NiAs-type CrSb (P63/mmc) | LDA (remark: other calculations of this phase find no net moment) | magnetic moment: 2.52 μB/formula unit
KRhF6 (R-3) | r2SCAN+SOC (remark: other calculations of this phase find no net moment) | magnetic moment: 1.98 μB per formula unit
tetragonal Co4Pt3Pd2Ni (P4/mmm) | r2SCAN (remark: another spin order may be lower) | net moment per formula unit: 10.95 μB
monoclinic NaAl4W3Re4O27 (P21) | r2SCAN | net magnetic moment: 0.00 μB/formula unit